Calculated properties

Dy$_2$OS$_2$ (space group #62) by r²SCAN → isochoric heat capacity (50 K) 28.5 J/(mol K), isochoric heat capacity (100 K) 63.5 J/(mol K), isochoric heat capacity (200 K) 97.5 J/(mol K), isochoric heat capacity (298 K) 110.5 J/(mol K), isochoric heat capacity (600 K) 120.5 J/(mol K), isochoric heat capacity (1000 K) 123.0 J/(mol K)
Ru$_2$YGeP (space group #107) by PBEsol+DMFT → electronic heat capacity coefficient γ 4.235 mJ/(mol K²)
intermetallic Sr$_2$Bi$_3$ (space group #71) by r2SCAN+rVV10 → energy above hull 9 meV/atom, cohesive energy 3.15 eV/atom, states at Fermi level 0.47 per eV per atom, unenhanced Sommerfeld coefficient 5.50 mJ/(mol K²), density 7.60 g/cm³, formation energy with spin-orbit coupling -0.833 eV/atom
intermetallic Sc$_6$IrCo$_5$ (space group #65), +3% axial strain in the [001] direction by PBEsol+DMFT → electronic heat capacity coefficient γ 19.81 mJ/(mol K²)
intermetallic LaAu$_2$Sn$_2$ (space group #139) by r²SCAN → energy above hull 51 meV/atom, cohesive energy 4.08 eV/atom, states at Fermi level 0.31 per eV per atom, unenhanced Sommerfeld coefficient 3.65 mJ/(mol K²), density 10.44 g/cm³, formation energy with spin-orbit coupling -0.633 eV/atom
intermetallic Pt$_2$ZrIn (space group #225) by r²SCAN → energy above hull 58 meV/atom, cohesive energy 5.77 eV/atom, states at Fermi level 0.52 per eV per atom, unenhanced Sommerfeld coefficient 4.92 mJ/(mol K²), density 13.69 g/cm³, formation energy with spin-orbit coupling -0.878 eV/atom
intermetallic Ca$_2$PdAg (space group #123) by r²SCAN → energy above hull 24 meV/atom, cohesive energy 3.27 eV/atom, states at Fermi level 0.41 per eV per atom, unenhanced Sommerfeld coefficient 3.92 mJ/(mol K²), density 5.25 g/cm³
Hf$_2$AsSe$_2$ (space group #166) by r2SCAN+rVV10 → energy above hull 25 meV/atom, cohesive energy 5.74 eV/atom, states at Fermi level 0.28 per eV per atom, unenhanced Sommerfeld coefficient 3.25 mJ/(mol K²), density 8.59 g/cm³, formation energy with spin-orbit coupling -1.368 eV/atom
a-Co$_{57}$Ta$_{18}$P$_{25}$ by r²SCAN (remark: a learned potential made the glass) → vibrational entropy at 300 K 3.44 k_B per atom, zero-point energy 41.1 meV/atom
intermetallic Sc$_2$RuZn$_3$ (space group #166) by r²SCAN → energy above hull 6 meV/atom, cohesive energy 3.59 eV/atom, states at Fermi level 0.56 per eV per atom, unenhanced Sommerfeld coefficient 7.98 mJ/(mol K²), density 6.63 g/cm³
lithium gadolinium telluride LiGdTe$_2$ (space group #166) by harmonic phonons (r2SCAN, with PBEsol's Born charges) → vibrational entropy at 298 K by r2SCAN 174.8 J/(mol K), harmonic heat capacity at 298 K by r2SCAN 97.2 J/(mol K), highest phonon at Γ without the LO shift by r2SCAN 201 cm⁻¹, most imaginary phonon (negative, or 0 if there is none) by r2SCAN 0 cm⁻¹, lowest optical phonon at Γ (negative if imaginary) by r2SCAN 91 cm⁻¹, mean phonon frequency by r2SCAN 108 cm⁻¹
TaF5 (space group Pnma) by r2SCAN+rVV10 → vibrational entropy (50 K) 25.2 J/(mol K), vibrational entropy (100 K) 61.2 J/(mol K), vibrational entropy (200 K) 121.2 J/(mol K), vibrational entropy (298 K) 166.2 J/(mol K), vibrational entropy (600 K) 258.0 J/(mol K), vibrational entropy (1000 K) 331.8 J/(mol K) [experimental value: TaF5 (C2/m): standard entropy 171.5 J/(mol K) (298 K)]
magnesium nickel iron oxide Mg$_{30}$NiFeO$_{32}$ (space group #123) by r2SCAN+U → vibrational entropy (50 K) 6 J/(mol K), vibrational entropy (100 K) 90 J/(mol K), vibrational entropy (200 K) 474 J/(mol K), vibrational entropy (298 K) 883 J/(mol K), vibrational entropy (600 K) 1830 J/(mol K), vibrational entropy (1000 K) 2605 J/(mol K)
intermetallic Ti$_4$NbIn$_3$ (space group #65), double counting: fixed, bands: pbesol, kelvin: 600 by PBEsol+DMFT at 600 K with a fixed double counting → magnetic ions' share of the states at the poorer edge of the gap by DMFT, taken as 0 if there is no gap or a wide band sets it 0.00 %, electronic heat capacity coefficient by DMFT 9.52 mJ/(mol K²)
Y3Mg2Zn (space group P4/mmm) by r²SCAN → energy above hull 6 meV/atom, cohesive energy 3.07 eV/atom, states at Fermi level 0.81 per eV per atom, unenhanced Sommerfeld coefficient 11.46 mJ/(mol K²), density 4.06 g/cm³
copper tin sulfide Cu$_5$Sn$_2$S$_7$ (space group #9) by r²SCAN → energy above hull 11 meV/atom, cohesive energy 3.76 eV/atom, states at Fermi level 0.38 per eV per atom, unenhanced Sommerfeld coefficient 12.5 mJ/(mol K²), density 4.74 g/cm³, formation energy with spin-orbit coupling -0.426 eV/atom